{"compound": "Fr2BiCuCl6", "space_group": "Fm-3m", "method": "DFT-r2SCAN", "r²SCAN bandgap excluding SOC [eV]": 1.17}
{"compound": "CdI6In4", "space_group": "P4/mnc", "method": "DFT-r2SCAN", "r²SCAN bandgap excluding SOC [eV]": 1.68}
{"compound": "C11H18N2Sn", "space_group": "P-1", "method": "DFT-r2SCAN", "r²SCAN bandgap excluding SOC [eV]": 3.21}
{"compound": "Ag2As2KNa3", "space_group": "Pm", "method": "DFT-r2SCAN", "r²SCAN bandgap excluding SOC [eV]": 0.99}